First-principles data

Within r2SCAN+U, SrVO3 [P4/mbm] is found to have an elastic constant (C11) of 343 GPa, an elastic constant (C12) of 113 GPa, an elastic constant (C13) of 98.5 GPa, an elastic constant (C33) of 303 GPa, an elastic constant (C44) of 97.9 GPa and an elastic constant (C66) of 128 GPa.
Within r2SCAN+rVV10, Pd(BF4)2 [C2/m] is found to have an energy above hull of 7 meV/atom, a cohesive energy of 4.77 eV/atom and a density of 3.67 g/cm³.
Within DFT-r2SCAN, BaCrTeO6 [C2] is found to have a mean Bader basin volume (Ba) of 25.7 Å³, a mean Bader basin volume (Cr) of 6.9 Å³, a mean Bader basin volume (Te) of 8.8 Å³ and a mean Bader basin volume (O) of 15.2 Å³.
Within r2SCAN with HSE06's shift, glassy In–Se (14 at.% In and 86 at.% Se) (remark: a learned potential made the glass) is found to have a refractive index at 1550 nm of 2.784.
Within DFT-r2SCAN, Mg8InGa5 [I-4] is found to have a mean Bader basin volume (Mg) of 7.8 Å³, a mean Bader basin volume (In) of 40.3 Å³ and a mean Bader basin volume (Ga) of 37.8 Å³.
Within DFT-r2SCAN, Zr3NiRhPdAl3 [P-6] is found to have a unscreened plasma energy of free electrons of 2.96 eV, a least unscreened plasma energy over polarisations of 1.19 eV, a lowest plasmon of 16.45 eV, a sunlight absorbed by an opaque piece of 42 %, a daylight through a 10 nm film of 17 % and a width of hyperbolic range of 0.40 eV.
Ti4Cr2Zn3C3 [C2/c] was studied in DFT-r2SCAN, where its resistivity times mean free path along worst axis equals 67.5 ×10⁻¹⁶ Ω m².
Within DFT-r2SCAN, Al5AsSb4 [Imm2] is found to have a lowest optical phonon at the zone centre (negative if imaginary) of 59.06 cm⁻¹, a mean lattice thermal conductivity at 300 K of 37.43 W/(m K) and a mean lattice thermal conductivity at 300 K with a single isotope of each element of 38.51 W/(m K).
CaAu3Sb [P21/c] was studied in DFT-r2SCAN, where its states at Fermi level with spin-orbit coupling equals 0.34 per eV per atom.
AlRhO3 [P63/mmc] was studied in DFT-r2SCAN, where its electron Frohlich coupling equals 1.26, its electron polaron binding equals 106 meV, its electron polaron mass equals 1.8 m_e, its hole Frohlich coupling equals 3.33 and its mean longitudinal polar phonon equals 83 meV.
Within DFT-r2SCAN, ScRhAs [P-62m] is found to have an energy of formation of -1.23 eV/atom.
Within DFT-HSE06, CuSiB6 [P21/c] (treated as non-magnetic) is found to have an energy of formation of 0.01 eV/atom.
Within DFT-r2SCAN, NaDyP2S6 [P-1] is found to have a volume of 22.6 Å³/atom.
HfAu2Zn3 [P6/mmm] was studied in DFT-r2SCAN, where its volume equals 16.6 Å³/atom.
V2CrGa2 [C2/m] was studied in DFT-r2SCAN, where its mean Bader basin volume (V) equals 12.2 Å³, its mean Bader basin volume (Cr) equals 12.9 Å³ and its mean Bader basin volume (Ga) equals 16.6 Å³.
YMnZn11 [C2/m] was studied in DFT-r2SCAN, where its log moment slope with log volume equals 0.51 and its hydrostatic bulk modulus equals 91.9 GPa.
Within HSE06+D3(BJ), HfPt2S6 [C2/m] is found to have a calculated smallest direct gap of 2.035 eV.
Within DFT-r2SCAN, TaNbCo4 [F-43m] is found to have a reflectance (450 nm) of 56 %, a reflectance (550 nm) of 58 %, a reflectance (633 nm) of 60 % and a reflectance (650 nm) of 60 %.
Within DFT-r2SCAN, hexagonal MnAs is found to have a largest atomic moment of 3.74 μB, a magnetisation of 1.23 T, a size of the spin polarisation at Fermi level of 8 % and a lead of parallel spins over the best other order of 75 meV per magnetic atom. Experimentally, it has an ordered moment of 2.7 μB (powder, for Mn, 293 K, form factor extrapolated to H = 0, neutron diffraction) and a saturation magnetisation of 1.09 T (extrapolated to 0 K).
The (10-10) surface of Hf3Au2CuAl3 [P-62m] (17.5 Å film) was studied in DFT (LDA) (remark: doubtful: it includes the strain energy of another functional's geometry), where its surface energy equals 2.34 J/m2.
Within DFT-r2SCAN, Lu3Ge4 [Cmcm] is found to have an interband ε2 (0.5 eV) of 19, an interband ε2 (0.75 eV) of 23, an interband ε2 (1 eV) of 28, an interband ε2 (1.25 eV) of 28, an interband ε2 (1.5 eV) of 30 and an interband ε2 (2 eV) of 23.
amorphous Si82Mg18 oxide was studied in a learned potential, where its density equals 2.264 g/cm³, its number density equals 68.034 atoms/nm³ and its mean coordination of the cations equals 4.079.
Within HSE06 + SOC, free carriers (electrons) in RhNb3(PO4)6 [R3] (remark: The electrons are so heavy that they may hop rather than move in bands, which the calculation assumes) is found to have a Seebeck coefficient at 300 K (doping 1e+18 per cm³) of -723 μV/K, a Seebeck coefficient at 300 K (doping 1e+19 per cm³) of -525 μV/K, a Seebeck coefficient at 300 K (doping 1e+20 per cm³) of -326 μV/K and a Seebeck coefficient at 300 K (doping 1e+21 per cm³) of -127 μV/K.
Within optB88-vdW, hexagonal MnPtGa is found to have a spin moment of Mn of 3.58 μB.
Within r2SCAN+rVV10 with HSE06 band edges, TiN(001) on lithium metasilicate-type Li2SiO3(100) is found to have an electron barrier of 2.12 eV.
LaScNpO6 [P-31c] was studied in r2SCAN+U, where its energy above hull equals 17 meV/atom and its density equals 6.36 g/cm³.
Sn8S3SeTe4 [R-3m] (at the lattice parameters of Pb8S3SeTe4) was studied in r2SCAN+rVV10 (remark: doubtful: the gap is so narrow that the bands may be crossed or inverted), where its calculated band gap equals 0.05 eV.
Within DFT-r2SCAN, Y2Be2GeO7 [P-421m] is found to have an electron density of states mass of 0.55 m_e, an effective density of conduction states at 300 K of 1e+19 per cm³, a distance to the next conduction band of 0.68 eV, a hole mass of 5.5 m_e, a hole density of states mass of 11 m_e and an effective density of valence states at 300 K of 9e+20 per cm³.
Within r2SCAN+U and HSE06, Li2GeVO5 [P4/nmm] is found to have a strongest infrared line of 730 cm-1, a strongest infrared line's intensity of 2035 km/mol, a total infrared intensity of 6052 km/mol and a highest polar longitudinal frequency of 994 cm-1.
Y6BSe3S2 [C2/m] was studied in DFT-r2SCAN, where its mean interband ε2 from 800 to 2500 nm equals 6.0.
Ra2MgAs2 [Ibam] was studied in r2SCAN+rVV10, where its electron density of states mass equals 0.45 m_e, its effective density of conduction states at 300 K equals 7.5e+18 per cm³, its distance to the next conduction band equals 0.19 eV, its hole mass equals 0.50 m_e, its hole density of states mass equals 0.61 m_e and its effective density of valence states at 300 K equals 1.2e+19 per cm³.
Within DFT-HSE06, EuZn3In [I4mm] is found to have a lowest optical phonon at the zone centre (negative if imaginary) of 40.03 cm⁻¹.